Calculated properties

DFT (r2SCAN) gives Ba₃Fe₂O₅Te (space group P4/mmm) (at 300 K) a lattice thermal conductivity (kL) of 2.7 W/(m K), an isotope-pure lattice thermal conductivity (LTC) of 2.7 W/(m K), a lattice thermal conductivity κL for 100 nm grains of 2.2 W/(m K), a thermal diffusivity due to phonons of 1.3 mm²/s, a CV per unit volume of 2.04 MJ/(m³ K) and a heat-capacity-weighted anharmonic phonon linewidth as a percentage of frequency of 6.6.